[r2SCAN] Ca₂Ga₇Ir [P4̄m2, #115]: ε′(633 nm) = 4.3, ε″(633 nm) = 36
[r2SCAN] HfRhAl5 [P4/mmm]: ρλ along the worst axis = 22.7 ×10⁻¹⁶ Ω m²
[r2SCAN] O₆TeZn₃ [R3, #146] (remark: signs depend on the cell's orientation): piezoelectric strain constant d11 = 3.4 pC/N, piezoelectric strain constant d14 = -2.4 pC/N, piezoelectric strain constant d15 = 3.8 pC/N, piezoelectric strain constant d22 = 1.9 pC/N, piezoelectric strain constant d31 = -0.5 pC/N, piezoelectric strain constant d33 = 4.0 pC/N
[r²SCAN+rVV10] ordered Cd₀.₅Zn₀.₅In₂O₄ [R3m, #160]: volume per atom = 13.1 A^3/atom
[r2SCAN] As₄CS₃Y₈ [R3̄m, #166]: per-atom electron population of the occupied Y(4d) states = 2.0, per-atom electron population of the occupied C(2p) states = 3.4, band center ε_2p − EF of occupied C states = -1.96 eV, per-atom electron population of the occupied As(4s) states = 1.5, band center ε_4s − EF of occupied As states = -11.05 eV, per-atom electron population of the occupied As(4p) states = 4.0
[r²SCAN+U] CoO₆PdTe [P3̄1c, #163]: Co-site Vzz = 8.46 ×10²¹ V/m², asymmetry parameter η of the Co EFG tensor = 0.00, magnitude of CQ(Co) = 85.9 MHz, highest Co NQR frequency = 18.4 MHz, Te-site Vzz = 5.62 ×10²¹ V/m², asymmetry parameter η of the Te EFG tensor = 0.00
[r²SCAN+U+rVV10] antipovite (Cu₅O₁₀P₂), (101) surface: surface energy per unit area = 0.99 J/m2
[HSE06] cubic GaP, complex of an oxygen-for-phosphorus substitution and a silicon-for-gallium substitution (O_P–Si_Ga): spin magnetic moment in the +2 charge state = 0 μB, spin magnetic moment in the 0 charge state = 0 μB
[PBEsol] Rb2NiBr5 [I4mm], on the lattice of Cs2NiBr5 (remark: without LO-TO splitting): highest phonon wavenumber at q = 0 (without LO–TO splitting) = 281 1/cm
[r²SCAN+rVV10] As₀.₂₅S₀.₇₅ glass (remark: a learned potential made the glass): constant-volume specific heat (harmonic approximation, 100 K) = 0.315 J/(g K), constant-volume specific heat (harmonic approximation, 150 K) = 0.404 J/(g K), constant-volume specific heat (harmonic approximation, 200 K) = 0.461 J/(g K), constant-volume specific heat (harmonic approximation, 250 K) = 0.496 J/(g K), constant-volume specific heat (harmonic approximation, 300 K) = 0.519 J/(g K), constant-volume specific heat (harmonic approximation, 400 K) = 0.544 J/(g K)
[HSE06] CaZnSbH [R-3m]: calculated electronic band gap = 1.05 eV
[HSE06] Cl₃PmY [C2/m, #12] (remark: 4f levels left out): calculated electronic band gap = 1.13 eV
[r²SCAN+rVV10] BrIPb(103) slab [Pnma, #62]: surface energy per unit area = 0.32 J/m2
[B3PW91] CaCl₆CsSb [P312, #149]: calculated lowest direct band-gap energy E_dir = 4.892 eV
[r2SCAN] AlCsGeO₄ [Imm2, #44]: energy above the convex hull = 21 meV/atom, E_coh = 5.25 eV atom⁻¹, density = 4.08 g/cc
[r2SCAN] YNiSb [F-43m], (110) surface, ending in YNiSb over YNiSb: tensile surface stress τ averaged over in-plane directions = 1.1 N/m